Calculated properties

C2H5N11O2 (space group P-1) by r2SCAN+D3(BJ) -> unit cell volume (Z = 2) 406.9 Å³, volume per atom 10.17 Å³
rhombohedral SnAg4Mn (space group R3m, No. 160) by PET-OMat-S (machine-learned potential) -> unit cell volume (hexagonal axes) 355.9 Å³, number of formula units Z 3, volume per atom 19.77 Å³
monoclinic Ni4TaZrTe6 (space group Pm, No. 6) by r2SCAN+rVV10 -> unit cell volume (12 atoms) 281.0 Å³
monoclinic Ga11AgO12F12 (space group C2, No. 5) by r2SCAN+rVV10 -> unit cell volume 766.8 Å³, number of atoms in the cell 72, volume per atom 10.65 Å³
tetragonal PdCs2Si5Se4S8 (space group I4/mcm, No. 140) by DFT-r2SCAN -> unit cell volume 2642 Å³, number of formula units Z 4, volume per atom 33.02 Å³
trigonal MoSiGe (space group P3_212, No. 153) by optB88-vdW -> unit cell volume 131.3 Å³, number of atoms in the cell 9, volume per atom 14.59 Å³
monoclinic Mn2ZnF6 (space group C2/m, No. 12) by DFT-HSE06 -> unit cell volume 459.0 Å³, number of formula units Z 4
monoclinic ZrGeSi2O8 (space group Pm, No. 6) by DFT-PBEsol -> unit cell volume 113.2 Å³, number of atoms in the cell 12, volume per atom 9.431 Å³
rhombohedral Co2Y5B6 (space group R-3m, No. 166) by DFT-r2SCAN -> unit cell volume (hexagonal axes) 588.9 Å³, number of atoms in the cell 39
monoclinic GaCuNa2F7 (space group C2/c, No. 15) by r2SCAN+U -> unit cell volume 1077 Å³, number of atoms in the cell 88
trigonal K3F2Cl (space group P-3m1, No. 164) by DFT-r2SCAN -> unit cell volume 133.9 Å³, number of formula units Z 1
hexagonal TiHf2N (space group P6_3/mmc, No. 194) by DFT-r2SCAN -> unit cell volume 129.4 Å³, number of formula units Z 2
HfCu6Ga (space group P4/mmm) by PET-OMat-S (machine-learned potential) -> unit cell volume (Z = 1) 108.8 Å³
Ta2TiSiC4 (space group P3m1) by PET-MAD-S 1.6 (machine-learned potential) -> unit cell volume (8 atoms) 103.1 Å³, volume per atom 12.89 Å³
cubic ZrMnF6 by RPBE -> unit cell volume (32 atoms) 591.6 Å³
PrPdSn (space group Pnma) by DFT-r2SCAN -> unit cell volume 287.2 Å³, number of formula units Z 4
monoclinic BiLi2SbS4 (space group P2/m, No. 10) by SevenNet-0 (machine-learned potential) -> unit cell volume (8 atoms) 169.9 Å³
cubic ZnO2 by DFT-HSE06 -> unit cell volume 117.4 Å³, number of formula units Z 4
tetragonal AlInAsP (space group P-4m2, No. 115) by DFT-r2SCAN -> unit cell volume 193.8 Å³, number of formula units Z 2, volume per atom 24.23 Å³
orthorhombic MnLi2O2 (space group Immm, No. 71) by DFT-r2SCAN (remark: not the ground state; doubtful: the run may have ended in a false, metastable or unconverged electronic or spin state) -> unit cell volume (Z = 2) 97.78 Å³
orthorhombic ordered Sn0.5Si0.5HfO4 (space group Imm2, No. 44) by SevenNet-l3i5 (machine-learned potential) -> unit cell volume 275.6 Å³, number of atoms in the cell 24
MgPd5Se (space group P4/mmm) by DFT-r2SCAN -> unit cell volume (Z = 1) 111.8 Å³
rhombohedral ZnPbS2 (space group R-3m, No. 166) by DFT-PBEsol -> unit cell volume (hexagonal axes, Z = 3) 243.4 Å³
rhombohedral BaB2ZrO6 (space group R-3, No. 148) by r2SCANh -> unit cell volume (hexagonal axes) 392.0 Å³, number of formula units Z 3
Cd5STeSe3 (space group Pm) by DFT-r2SCAN -> unit cell volume 587.4 Å³, number of atoms in the cell 20
hexagonal GaTe (space group P6_3/mmc, No. 194) by PBE+D3(BJ) -> unit cell volume (8 atoms) 239.4 Å³
monoclinic Ba3Rb2Br8 (space group C2/m, No. 12) by r2SCAN+rVV10 -> unit cell volume (26 atoms) 1205 Å³
rhombohedral Mn4MgS3Se2 (space group R3m, No. 160) by DFT-PBEsol (remark: not the ground state) -> unit cell volume (hexagonal axes, 30 atoms) 682.6 Å³
tetragonal AlHfC2 (space group P4/mmm, No. 123) by DFT-r2SCAN -> unit cell volume (4 atoms) 45.53 Å³
tetragonal GaNiLa2C (space group P4/mmm, No. 123) by DFT-HSE06 -> unit cell volume (5 atoms) 106.6 Å³
monoclinic SnPbS2 (space group Cm, No. 8) by DFT-PBE -> unit cell volume (Z = 6) 629.8 Å³
WSnS2Se2 (space group R3m) by rev-vdW-DF2 -> unit cell volume (hexagonal axes) 389.0 Å³, number of atoms in the cell 18, volume per atom 21.61 Å³